Crystal; Symmetry; Theory; Result
CaAl2S4; Cccm; GGA-PBEsol; "cell volume 593.5 Å³; number of atoms in the cell 28"
CsHo₂Te₃; P6₃/mmc; r²SCAN; "unit cell volume 421.8 Å³; number of formula units Z 2"
F₃MoN₃W; Cm; GGA-PBEsol; "conventional cell volume 245.9 Å³; number of formula units Z 2; volume per atom 15.37 Å³"
TiAl3-type Ga₃Ta; -; PET-OMAD-S (machine-learned potential); "cell volume 123.2 Å³; number of formula units Z 2"
AgCl₂Li; P4/mmm; PET-OMat-S (machine-learned potential); "unit cell volume 76.02 Å³; number of formula units Z 1"
L10 PtZn; -; PET-OMAD-S (machine-learned potential); "conventional cell volume 27.88 Å³; number of atoms in the cell 2"
CuF; F4̄3m; r2SCAN0; conventional cell volume (8 atoms) 110.3 Å³
Ba₂CoNbO₆; I4/mmm; r²SCAN; unit-cell volume (20 atoms) 267.0 Å³
KNbO₆SrTc; P4mm; r²SCAN; conventional cell volume (Z = 1) 126.0 Å³
AlBN₂; P6̄m2; LDA; unit cell volume (Z = 1) 47.33 Å³
rock-salt GeSe; -; r²SCAN; "cell volume 177.3 Å³; number of atoms in the cell 8"
Cu₈Ru; I4/mmm; GGA-PBEsol; "cell volume V 209.3 Å³; number of atoms in the cell 18; volume per atom 11.63 Å³"
O₅Ti₂Zn₂; C2/m; r2SCAN+U; conventional cell volume (144 atoms) 1724 Å³
CdTe₃Zn₂; Cmc2₁; Stillinger-Weber (force field); "unit cell volume (Z = 4) 723.5 Å³; volume per atom 30.15 Å³"
CdCl₆Na₂Sn; R3; HSE06; cell volume (hexagonal axes, 30 atoms) 802.3 Å³
In4NP2As; P-4m2; AM05; cell volume (8 atoms) 185.9 Å³
SrTiV2O8; P-3m1; r²SCAN; "volume of the conventional unit cell 174.9 Å³; number of formula units Z 1"
Ca₂S₂SeTe; Pmm2; rev-vdW-DF2; "volume of the unit cell 152.2 Å³; number of formula units Z 1"
GeScZn₂; P4/mmm; SevenNet-0 (machine-learned potential); "conventional cell volume 67.72 Å³; number of formula units Z 1"
ZrIrSb; F-43m; r²SCAN; "unit-cell volume 253.7 Å³; number of atoms in the cell 12"
KP₃Zn₄; R3̄m; r2SCAN+rVV10; cell volume V (hexagonal axes, Z = 3) 470.9 Å³
BiCl₃; Pmmn; vdW-DF; "volume of the conventional unit cell 238.8 Å³; number of formula units Z 2; volume per atom 29.85 Å³"
Fe₆InO₁₈Rh₅; P3; r2SCAN+U; volume of the unit cell (30 atoms) 317.1 Å³
Ga₂GeS₄; Cccm; r²SCAN; "unit cell volume 590.8 Å³; number of formula units Z 4; volume per atom 21.10 Å³"
CsCuCd3S4; P3m1; r2SCAN+rVV10; conventional cell volume (9 atoms) 222.3 Å³
InO₃Sc; P6₃cm; HSE06; "unit-cell volume (30 atoms) 376.8 Å³; volume per atom 12.56 Å³"
Eu₃Mg₄Y; P4/mmm; SevenNet-l3i5 (machine-learned potential); "unit-cell volume (8 atoms) 251.3 Å³; volume per atom 31.41 Å³"
Ag₂HgSe₄Si; Pmn2₁; r2SCANh+SOC; volume of the conventional unit cell (16 atoms) 409.8 Å³
Ag₂Br₆Hf; P3̄1m; r2SCAN+rVV10; unit cell volume (9 atoms) 258.6 Å³
B₂GaN₂P; I4̄m2; GGA-PBEsol; "unit-cell volume (12 atoms) 114.5 Å³; volume per atom 9.540 Å³"
bcc In; -; SevenNet-l3i5 (machine-learned potential); "volume of the unit cell 55.67 Å³; number of atoms in the cell 2"
ZnAsP; Pna21; r2SCANh; "volume of the unit cell (12 atoms) 258.5 Å³; volume per atom 21.54 Å³"